Simulation summary

Compound	Theory	Remark	Result
Si0.9Al0.1O1.19N0.51 gate dielectric on gallium nitride	r2SCAN with hybrid band edges	a learned potential made the glass	hole barrier height 0.939 eV
OsW gate electrode on alumina	r2SCAN with HSE06 band edges	a learned potential made the glass; doubtful	p-type Schottky barrier height 4.093 eV
Al0.8Si0.2O0.64N0.64 gate dielectric on gallium nitride	r2SCAN with hybrid band edges	a learned potential made the glass	hole barrier height -0.166 eV
Ga0.8Y0.2O1.5 gate dielectric on 4H-SiC	r2SCAN with hybrid band edges	a learned potential made the glass	hole barrier height 2.385 eV
crystalline Zr3NbN4 gate electrode on hafnium oxide	r2SCAN with HSE06 band edges	a learned potential made the glass; doubtful	p-type Schottky barrier height 4.505 eV
gallium gate electrode on alumina	r2SCAN with HSE06 band edges	a learned potential made the glass; doubtful	p-type Schottky barrier height 4.38 eV
FeCo(110) [Pm-3m]/bismuth selenide (0001) [R-3m]	r2SCAN+rVV10 with HSE06 band edges	this method failed a lab check: a barrier's change between two metals on one substrate	p-type Schottky barrier height 0.68 eV